DFT results

Ti5RhIr4 [P4/mmm] by r2SCAN => bulk modulus 237 GPa
KBaBr3 [R-3] by r2SCAN => bulk modulus 14 GPa
CaCoPN [P4/nmm] by r2SCAN => bulk modulus 146 GPa
CsYP4O12 [P2_1/c] by r2SCAN => bulk modulus 64 GPa
HgReCl6 [R3] by r2SCAN+rVV10 => bulk modulus 16 GPa
Bi4MnS7 [P-3m1] by r2SCAN+rVV10 => bulk modulus 38 GPa
ordered Sn3.5Ge0.5Si3C [Pm] by SevenNet-l3i5 (machine-learned potential) => bulk modulus 56 GPa
MnCN2 [P63/mmc] by HISS (remark: not the ground state) => bulk modulus 107 GPa
BaCoSn [P4/nmm] by r2SCAN+rVV10 => bulk modulus 37 GPa
SrPd2Zn [R-3m] by r2SCAN => bulk modulus 89 GPa
Mn2P4O13 [P2_1/c] by r2SCAN+U => bulk modulus 52 GPa
Sr3Ga2GeSi [Imm2] by r2SCAN => bulk modulus 46 GPa
spinel ZnGa2O4 by r2SCAN0 => bulk modulus 214 GPa; vs expt.: bulk modulus 233 GPa (spinel)
V4Ni2P3 [Amm2] by r2SCAN => bulk modulus 193 GPa
Cs4HCl2Br [P2/m] by PET-OMAD-S+D3(BJ) (machine-learned potential) => bulk modulus 15 GPa
C3H10Br3NSn [P2_1] by r2SCAN+rVV10 => bulk modulus 11 GPa